{"formula": "monoclinic Tb2TaWC3", "sg": "Cm", "xc": "PET-OMat, quasi-harmonic to first order, at constant pressure, on a structure that the potential relaxed and DFT didn't", "Cp at room temperature (MLIP) [J/(mol K)]": 142.8}
{"formula": "hexagonal HfTi2O3", "sg": "P-62m", "xc": "PET-OMAD, quasi-harmonic to first order, at constant pressure (on a structure that the potential relaxed and DFT didn't)", "Cp at room temperature (MLIP) [J/(mol K)]": 117.0}
{"formula": "AgBe3AlO5", "sg": "R3m", "xc": "PET-OMAD, quasi-harmonic to first order, at constant pressure (on a structure that the potential relaxed and DFT didn't)", "Cp at room temperature (MLIP) [J/(mol K)]": 157}
{"formula": "cubic NiIn", "sg": "Pm-3m", "xc": "a learned potential, quasi-harmonic to first order, at constant pressure, on a structure that the potential relaxed and DFT didn't", "Cp at room temperature (MLIP) [J/(mol K)]": 49.8}
{"formula": "tetragonal ScZrN2", "sg": "P4/mmm", "xc": "PET-OMAD, quasi-harmonic to first order, at constant pressure (on a structure that the potential relaxed and DFT didn't)", "Cp at room temperature (MLIP) [J/(mol K)]": 76.4}
{"formula": "hexagonal ScNbGaC", "sg": "P63mc", "xc": "PET-OMAD, quasi-harmonic to first order, at constant pressure (on a structure that the potential relaxed and DFT didn't)", "Cp at room temperature (MLIP) [J/(mol K)]": 84.0}
{"formula": "double perovskite Ba2CoMoO6", "xc": "a learned potential, quasi-harmonic to first order, at constant pressure, on a structure that the potential relaxed and DFT didn't", "Cp at room temperature (MLIP) [J/(mol K)]": 206}
{"formula": "cubic LaLuCo4", "sg": "F-43m", "xc": "a learned potential, quasi-harmonic to first order, at constant pressure, on a structure that the potential relaxed and DFT didn't", "Cp at room temperature (MLIP) [J/(mol K)]": 147.0}
{"formula": "NbSbO4F2", "sg": "P1", "xc": "PET-OMAD, quasi-harmonic to first order, at constant pressure, on a structure that the potential relaxed and DFT didn't", "Cp at room temperature (MLIP) [J/(mol K)]": 156.8}
{"formula": "orthorhombic HfTi2C", "sg": "Cmmm", "xc": "PET-OMat, quasi-harmonic to first order, at constant pressure (on a structure that the potential relaxed and DFT didn't)", "Cp at room temperature (MLIP) [J/(mol K)]": 83.2}
{"formula": "orthorhombic Pt2AlSbO8", "sg": "Imm2", "xc": "a learned potential, quasi-harmonic to first order, at constant pressure, on a structure that the potential relaxed and DFT didn't", "Cp at room temperature (MLIP) [J/(mol K)]": 204}
{"formula": "rhombohedral ZnCoO2", "sg": "R-3m", "xc": "a learned potential, quasi-harmonic to first order, at constant pressure, on a structure that the potential relaxed and DFT didn't", "Cp at room temperature (MLIP) [J/(mol K)]": 85.6}
{"formula": "Li2MnZr2I12", "sg": "P-31m", "xc": "a learned potential, quasi-harmonic to first order, at constant pressure, on a structure that the potential relaxed and DFT didn't", "Cp at room temperature (MLIP) [J/(mol K)]": 430}
{"formula": "orthorhombic BeB2C2", "sg": "P212121", "xc": "a learned potential, quasi-harmonic to first order, at constant pressure, on a structure that the potential relaxed and DFT didn't", "Cp at room temperature (MLIP) [J/(mol K)]": 55.5}
{"formula": "monoclinic rhodium ditelluride (RhTe2)", "sg": "C2/m", "xc": "PET-OMAD, quasi-harmonic to first order, at constant pressure (on a structure that the potential relaxed and DFT didn't)", "Cp at room temperature (MLIP) [J/(mol K)]": 72.9}
{"formula": "orthorhombic LiZn3", "sg": "Cmcm", "xc": "PET-OMAD, quasi-harmonic to first order, at constant pressure (on a structure that the potential relaxed and DFT didn't)", "Cp at room temperature (MLIP) [J/(mol K)]": 98.4}
{"formula": "orthorhombic Ni4AlB4", "sg": "Immm", "xc": "a learned potential, quasi-harmonic to first order, at constant pressure, on a structure that the potential relaxed and DFT didn't", "Cp at room temperature (MLIP) [J/(mol K)]": 173.7}
{"formula": "cubic LiRh2P", "sg": "Fm-3m", "xc": "a learned potential, quasi-harmonic to first order, at constant pressure, on a structure that the potential relaxed and DFT didn't", "Cp at room temperature (MLIP) [J/(mol K)]": 87.6}
{"formula": "Ti2AlC MAX phase", "sg": "P63/mmc", "experiment": "heat capacity 78 J/(mol K) (ceramic, 298 K)", "xc": "a learned potential, quasi-harmonic to first order, at constant pressure, on a structure that the potential relaxed and DFT didn't", "Cp at room temperature (MLIP) [J/(mol K)]": 78.4}
{"formula": "rhombohedral Mg4NiO5", "sg": "R-3m", "xc": "PET-OMat, quasi-harmonic to first order, at constant pressure (on a structure that the potential relaxed and DFT didn't)", "Cp at room temperature (MLIP) [J/(mol K)]": 197}
{"formula": "ZnGeAs2", "sg": "I-42d", "xc": "a learned potential, quasi-harmonic to first order, at constant pressure, on a structure that the potential relaxed and DFT didn't", "Cp at room temperature (MLIP) [J/(mol K)]": 93.2}
{"formula": "orthorhombic Cu5Te2Br", "sg": "P212121", "xc": "a learned potential, quasi-harmonic to first order, at constant pressure, on a structure that the potential relaxed and DFT didn't", "Cp at room temperature (MLIP) [J/(mol K)]": 198.4}
{"formula": "tetragonal Na2ZnGeSe4", "sg": "I-42m", "xc": "PET-OMAD, quasi-harmonic to first order, at constant pressure (on a structure that the potential relaxed and DFT didn't)", "Cp at room temperature (MLIP) [J/(mol K)]": 198.4}
{"formula": "hexagonal Ba3Tb3B5O15", "sg": "P63mc", "xc": "a learned potential, quasi-harmonic to first order, at constant pressure, on a structure that the potential relaxed and DFT didn't", "Cp at room temperature (MLIP) [J/(mol K)]": 447}
{"formula": "tetragonal KCu2S2", "sg": "I4/mmm", "xc": "PET-OMAD, quasi-harmonic to first order, at constant pressure (on a structure that the potential relaxed and DFT didn't)", "Cp at room temperature (MLIP) [J/(mol K)]": 120.5}
{"formula": "HoPd2Pb", "sg": "Fm-3m", "xc": "a learned potential, quasi-harmonic to first order, at constant pressure, on a structure that the potential relaxed and DFT didn't", "Cp at room temperature (MLIP) [J/(mol K)]": 102.8}
{"formula": "rhombohedral DyMg5CuAg3", "sg": "R3m", "xc": "a learned potential, quasi-harmonic to first order, at constant pressure, on a structure that the potential relaxed and DFT didn't", "Cp at room temperature (MLIP) [J/(mol K)]": 246}